We ran RPBE on hexagonal InGaO3 (P63/mmc) and found that its formation energy is -1.52 eV/atom.

When p-type carriers in cubic perovskite barium zirconate is calculated with r2SCAN with spin–orbit coupling, the Seebeck coefficient S at T = 900 K and doping concentration 1e+18 cm⁻³ is 862 uV/K, the Seebeck coefficient S at T = 900 K and doping concentration 1e+19 cm⁻³ is 664 uV/K, the Seebeck coefficient S at T = 900 K and doping concentration 1e+20 cm⁻³ is 466 uV/K and the Seebeck coefficient S at T = 900 K and doping concentration 1e+21 cm⁻³ is 269 uV/K.

When CoYBC (P4/nmm) is calculated with r2SCAN, the mean atomic volume is 12.1 Å^3/atom.

We ran HSE06 on WLaO4Cl (Pnma) and found that its electronic part of the relative permittivity (ε_el) is 3.85, its optical refractive index is 1.96, its linear birefringence is 0.037, its sub-bandgap reflectance is 0.106 and its electronic polarizability is 13.0 Å³ per formula unit.

When MgSrS2O8 (R-3) (-1.5% biaxial strain in the (0001) plane) is calculated with HISS, the theoretical band gap E_g is 9.56 eV.

We ran r2SCAN on Ca4PNSe (Cmcm) and found that its principal EFG component V_zz at the Se site is -5.16 ×10²¹ V/m² and its Se-site field-gradient asymmetry parameter is 0.23.

When FeCo3Sr6O12 (C2) is calculated with r2SCAN+U (remark: elastically unstable), the stiffness matrix element C44 is 46.5 GPa, the stiffness matrix element C55 is 84.3 GPa, the stiffness matrix element C66 is 15.3 GPa, the stiffness matrix element C15 is 16.2 GPa, the stiffness matrix element C25 is -17.0 GPa and the stiffness matrix element C35 is -2.6 GPa.

When Ba2CaSn6 (P-3m1) is calculated with r2SCAN, the mean atomic volume is 32.3 Å^3/atom.

We ran r2SCAN with spin–orbit coupling on p-type carriers in CaSr4F10 (I4/m) and found that its (S²σ/τ)_max at room temperature is 18 ×10¹⁰ W/(m K² s), its (S²σ/τ)_max at T = 600 K is 24 ×10¹⁰ W/(m K² s) and its (S²σ/τ)_max at T = 900 K is 25 ×10¹⁰ W/(m K² s).

When C20H16N14Ni (P-1) is calculated with r2SCAN+rVV10, the d_NN(C–H) is 1.08 Å, the d_NN(C–N) is 1.17 Å, the N–N nearest-neighbor distance is 1.33 Å and the d_NN(Ni–N) is 2.02 Å.

When interstitial Zn in amorphous ZrO2 (mean over sites) is calculated with r2SCAN (remark: the same calculation in HSE06 failed its lab check; a learned potential made the glass), the (+2/+1) CTL above the VBM is 3.47 eV, the (+1/0) CTL above the VBM is 2.69 eV and the (+2/0) CTL above the VBM is 3.08 eV.

We ran r2SCAN+U on MoCsF6 (Immm) and found that its effective mass of electrons along the crystallographic b axis is 34 mₑ and its electron effective mass along the a axis is 35 mₑ.

When the (001) facet of β-calcium chromite (top layer O, then CaO) is calculated with r2SCAN+U, the magnetization integrated within the sphere around each topmost Cr atom is 2.34 μ_B.

We ran r2SCAN on Ga2Ir2SrB (P4/mmm) and found that its d_NN(Ir–B) is 2.08 Å, its d_NN(Ir–Ga) is 2.63 Å and its d_NN(Sr–B) is 2.93 Å.

When TlMgF3 (Pm-3m) is calculated with r2SCAN, the stiffness matrix element C11 is 128 GPa, the stiffness matrix element C12 is 56.6 GPa and the stiffness matrix element C44 is 47.3 GPa.

When PuNaH2Br8 (P-1) is calculated with r2SCAN+rVV10, the E_above_hull is 48 meV atom⁻¹, the E_coh per atom is 2.78 eV/atom, the density ρ is 4.28 g/cm³ and the formation energy with SOC is -1.022 eV/atom.

When p-type carriers in Y15LaO24 (C2) is calculated with r2SCAN with spin–orbit coupling (remark: The holes are so heavy that they may hop rather than move in bands, which the calculation assumes), the Seebeck coefficient S at T = 600 K and doping concentration 1e+18 cm⁻³ is 796 uV/K, the Seebeck coefficient S at T = 600 K and doping concentration 1e+19 cm⁻³ is 598 uV/K, the Seebeck coefficient S at T = 600 K and doping concentration 1e+20 cm⁻³ is 400 uV/K and the Seebeck coefficient S at T = 600 K and doping concentration 1e+21 cm⁻³ is 204 uV/K.

When C16H48Si8 (P-1) is calculated with r2SCAN+rVV10, the effective mass of electrons is 16.00 mₑ.

When BaCrAsO6 (P312) (at 300 K) is calculated with r2SCAN+U, the cubic anharmonic force as a percentage of the harmonic force at classical thermal displacements is 13, the percentage contribution of four-phonon processes to the scattering of heat-carrying phonons is 6 and the wave-like tunneling share of κ_L in percent is 6.

We ran PBEsol on Mg3SnSeTe3 (Pmm2) (remark: doubtful) and found that its one-third of the trace of the high-frequency dielectric tensor is 6.934 and its n_avg (long-wavelength limit, mean over directions) is 2.633.

We ran r2SCAN+rVV10 with HSE06 band edges on a substitutional Cl dopant (Cl_Se) in trigonal selenium (in the growth that favours it most) and found that its formation energy E_f of the defect with charge +1 for a Fermi level at the top of the valence band is 0.96 eV, its formation energy E_f of the defect with charge 0 for a Fermi level at the top of the valence band is 1.43 eV and its formation energy E_f of the defect with charge -1 for a Fermi level at the top of the valence band is 2.29 eV.

When Co5Zr2B4 (Fmmm) is calculated with r2SCAN, the small-sphere absorption in water over the 400–700 nm range is 15 μm²/μm³ and the small-sphere absorption in water over the 700–1350 nm range is 4.5 μm²/μm³.

When PdNiTe3 (Cmc2_1) is calculated with HSE06, the theoretical band gap E_g is 0.00 eV.

We ran r2SCAN+DMFT at 600 K with a fixed double counting on ZnMnGe (P4/nmm) (double counting: fixed, kelvin: 600) and found that its magnetic-ion share of the DMFT DOS at the gap edge where that share is smaller (0 if gapless or if a wide band sets the gap) is 0.00 %.